DFT results

## In$_4$SeS (R$\bar{3}$m, no. 166), at 4 GPa
DFT-PBEsol results
DOS within ~0.4 eV of E$_F$: 0.369 states/eV per atom